At the r²SCAN+rVV10 level, Ti<sub>3</sub>AuSb<sub>5</sub> in P4/mmm, no. 123 shows a unit cell volume of 201.0 Å³ and a number of atoms in the cell of 9.
According to SevenNet-0 (machine-learned potential), PbSn3S8 in Cmmm has a volume of the unit cell (Z = 2) of 612.8 Å³ and a volume per atom of 25.53 Å³.